Computed values

When monoclinic MnB3 [C2/m] is calculated with r²SCAN, the average distance from Mn to its 12 nearest neighbors is 2.210 Å.